Crystal & Symmetry & Case & measured & Theory & Result \\
\hline
germanium disulfide & P4$_2$/nmc & - & GeS2 (amorphous): bulk modulus 13.5 GPa & r2SCAN+D3(BJ) & incompressibility 34 GPa \\
Mg6Pd3Ga & Cmc21 & - & - & r²SCAN & principal component of the electric field gradient at the gallium site -4.46 ×10²¹ V/m²; EFG asymmetry parameter η at the Ga site 0.13; unsigned quadrupole coupling constant (QCC) of Ga 18.4 MHz; highest pure quadrupole resonance frequency of gallium 9.24 MHz \\
lanthanum fluoride selenide & P6$_3$/mmc & selenium-on-fluorine antisite & - & r2SCAN with HSE06 band edges & zero-phonon line for electron capture in charge state 0 1.36 eV; Franck–Condon shift for electron capture at charge 0 0.96 eV; average phonon energy for electron capture in charge state 0 22 meV; lower-bound estimate of the Huang–Rhys parameter S for electron trapping in charge state 0 43.6; classical energy barrier to non-radiative electron capture by the defect in charge state 0 0.04 eV \\
Sr3NiInO6 & C2/c & - & - & r2SCAN+U & band gap pressure coefficient 0.6 meV/GPa; calculated volume deformation potential of the band gap a$_V$ -0.07 eV; calculated change in the smallest direct energy gap per unit volumetric strain -0.10 eV; volume dependence of the magnetic moment, ∂ln m/∂ln V 0.88; modulus of hydrostatic compression 118 GPa \\
Sc$_8$WN$_{10}$ & C2/m & - & - & LDA & formation energy from the elements -2.0 eV/atom \\
Cu$_2$ZnSiS$_4$(010) (Pmn2$_1$)/Ca$_4$P$_2$O(110) (I4/mmm) interface & - & - & - & r2SCAN+rVV10 with HSE06 band edges & VBO (Cu$_2$ZnSiS$_4$ − Ca$_4$P$_2$O) -1.62 eV; CBO (Cu$_2$ZnSiS$_4$ − Ca$_4$P$_2$O) -0.958 eV \\
ZrNbMn & Imma & - & - & r²SCAN & rigidity modulus 57.6 GPa; elastic modulus (E) 148 GPa; Poisson's coefficient ν 0.29; calculated density 7.23 g/cm³; modulus of hydrostatic compression 115 GPa; A^U 0.09 \\
CuS & F-43m & - & - & G₀W₀@r2SCAN & electron inelastic mean free path λ at 5 eV in the G0W0 approximation 4.6 nm; quasihole lifetime at 2 eV from one-shot GW 2.1 fs; inelastic mean free path (IMFP) of 2 eV holes from G₀W₀ 0.6 nm \\
BaMgAgGe2 & I-4m2 & - & - & PBEsol & lowest Γ-point phonon frequency excluding acoustic modes (imaginary reported as negative) 72.14 1/cm; basal-plane resistivity due to electron-phonon scattering at 300 K 17.20 μΩ·cm; phonon resistivity ρ$_{ph}$ parallel to c at T = 300 K 20.40 μΩ·cm; dimensionless electron–phonon coupling λ$_{el}$-ph 0.263; electron mean free path λ (300 K) 12.68 nm \\
Cs$_2$AgBiF$_6$ & Fm-3m & - & - & r²SCAN & NN Bi–F separation 2.26 Å; NN Ag–F separation 2.42 Å; NN Cs–F separation 3.31 Å \\
AuAlO$_2$ & Pna2$_1$ & - & - & PBEsol & m$_h$* (harmonic average over directions) 1.788 mₑ \\
(001)-oriented CdSbS$_2$Br surface & C2/m & terminated by S over Sb, from the bulk band edges & - & r²SCAN & surface IP 5.7 eV \\